DFT results

Crystal & Symmetry & System & Functional & Remark & Result \\
\hline
YPtP & P$\bar{6}$m2 & - & DFT-LDA & - & calculated band gap 0.00 eV \\
CdZn$_2$Se$_3$(11$\bar{2}$0) surface & P3m1 & 4.1 Å film & DFT-LDA & doubtful: it includes the strain energy of another functional's geometry & surface energy 0.38 J/m² \\
Ta$_3$Cr(110) surface & P4/mmm & 4.5 Å film & HISS+SOC & - & work function 4.73 eV \\
Na3Sn2ClF6 & R-3c & - & r2SCAN meta-GGA & - & electron mass (in the ab plane) 0.45 m_e \\
Cs$_2$RbNpF$_8$ & I$\bar{4}$m2 & - & HSE06 hybrid DFT & - & calculated least direct gap 3.38 eV \\
RbO$_2$Cl & Cmcm & +1% biaxial strain in the (001) plane, other dimensions held & DFT-LDA & - & energy relative to the unstrained cell 0.766 meV/atom; mean in-plane stress, positive in tension 0.660 GPa \\
VRhSb & F-43m & (110) surface, 6.4 Å film & HSE06 hybrid DFT & - & density of states within about 0.2 eV of the Fermi level 0.183 states/eV per atom; spin polarisation near the Fermi level -7.68 %; largest spin moment on one atom 2.085 μB \\
TiReS$_2$Te$_2$ & P3m1 & - & HSE06+D3(BJ) & - & lowest optical phonon at the zone centre (negative if imaginary) 31.66 cm⁻¹ \\